Calculated properties

Within r²SCAN+rVV10, ZnGa2Te3S (space group P1) is found to have a highest lattice vibrational frequency of 340 cm^-1, an ω_LO,max at Γ of 340 cm^-1, an arithmetic mean of the phonon frequencies of 151 cm^-1, an equivalent Debye temperature for the first phonon frequency moment of 289 K, a width of the widest forbidden frequency range between phonon bands of 49 cm^-1 and a ZPE of 28.0 meV atom⁻¹.
Ba₆Sc₂Al₄O₁₅ (space group P2/c) was studied in DFT-r2SCAN, where its highest lattice vibrational frequency equals 908 cm^-1, its ω_LO,max at Γ equals 907 cm^-1, its arithmetic mean of the phonon frequencies equals 335 cm^-1, its equivalent Debye temperature for the first phonon frequency moment equals 642 K, its width of the widest forbidden frequency range between phonon bands equals 81 cm^-1 and its ZPE equals 62.3 meV atom⁻¹.
Within r²SCAN+rVV10, HoAgTe2 (space group P-421m) is found to have a highest lattice vibrational frequency of 170 cm^-1, an ω_LO,max at Γ of 169 cm^-1, an arithmetic mean of the phonon frequencies of 93 cm^-1, an equivalent Debye temperature for the first phonon frequency moment of 179 K, a width of the widest forbidden frequency range between phonon bands of 0 cm^-1 and a ZPE of 17.4 meV atom⁻¹.
DyCrTeO₆ (space group P3̄1c) was studied in r²SCAN+U, where its highest lattice vibrational frequency equals 746 cm^-1, its arithmetic mean of the phonon frequencies equals 395 cm^-1, its equivalent Debye temperature for the first phonon frequency moment equals 758 K, its width of the widest forbidden frequency range between phonon bands equals 66 cm^-1, its ZPE equals 73.5 meV atom⁻¹ and its specific heat at constant volume at 298 K equals 0.372 J/(g K).
Within DFT-r2SCAN, Co2MnS4 (space group Fd-3m) is found to have a highest lattice vibrational frequency of 408 cm^-1, an arithmetic mean of the phonon frequencies of 267 cm^-1, an equivalent Debye temperature for the first phonon frequency moment of 512 K, a width of the widest forbidden frequency range between phonon bands of 0 cm^-1, a ZPE of 49.6 meV atom⁻¹ and a specific heat at constant volume at 298 K of 0.500 J/(g K).
Within r²SCAN+U, ErCrO4 (space group I4122) is found to have a highest lattice vibrational frequency of 950 cm^-1, an arithmetic mean of the phonon frequencies of 374 cm^-1, an equivalent Debye temperature for the first phonon frequency moment of 718 K, a width of the widest forbidden frequency range between phonon bands of 272 cm^-1, a ZPE of 69.6 meV atom⁻¹ and a specific heat at constant volume at 298 K of 0.397 J/(g K).
BaAgF4 (space group I4/mcm) was studied in DFT-r2SCAN, where its highest lattice vibrational frequency equals 476 cm^-1, its ω_LO,max at Γ equals 470 cm^-1, its arithmetic mean of the phonon frequencies equals 200 cm^-1, its equivalent Debye temperature for the first phonon frequency moment equals 383 K, its width of the widest forbidden frequency range between phonon bands equals 34 cm^-1 and its ZPE equals 37.1 meV atom⁻¹.
Within r²SCAN+rVV10, Ge5Te4Se (space group C2/m) (remark: has imaginary modes; may be too low, without LO-TO splitting) is found to have a highest lattice vibrational frequency of 186 cm^-1.
Within DFT-r2SCAN, cubic perovskite RbPdF₃ is found to have a highest lattice vibrational frequency of 488 cm^-1, an ω_LO,max at Γ of 488 cm^-1, an arithmetic mean of the phonon frequencies of 191 cm^-1, an equivalent Debye temperature for the first phonon frequency moment of 366 K, a width of the widest forbidden frequency range between phonon bands of 103 cm^-1 and a ZPE of 35.5 meV atom⁻¹.
GaV4S8 (space group F-43m) was studied in DFT-r2SCAN, where its highest lattice vibrational frequency equals 463 cm^-1, its arithmetic mean of the phonon frequencies equals 254 cm^-1, its equivalent Debye temperature for the first phonon frequency moment equals 488 K, its width of the widest forbidden frequency range between phonon bands equals 34 cm^-1, its ZPE equals 47.3 meV atom⁻¹ and its specific heat at constant volume at 298 K equals 0.533 J/(g K).
BaMn(CO3)F2 (space group P63/m) was studied in r²SCAN+U, where its highest lattice vibrational frequency equals 1537 cm^-1, its ω_LO,max at Γ equals 1536 cm^-1, its arithmetic mean of the phonon frequencies equals 409 cm^-1, its equivalent Debye temperature for the first phonon frequency moment equals 785 K, its width of the widest forbidden frequency range between phonon bands equals 361 cm^-1 and its ZPE equals 76.1 meV atom⁻¹.
Within r²SCAN+U+rVV10, W₆PCl₁₇ (space group C2) is found to have a highest lattice vibrational frequency of 410 cm^-1, an ω_LO,max at Γ of 410 cm^-1, an arithmetic mean of the phonon frequencies of 196 cm^-1, an equivalent Debye temperature for the first phonon frequency moment of 377 K, a width of the widest forbidden frequency range between phonon bands of 42 cm^-1 and a ZPE of 36.5 meV atom⁻¹.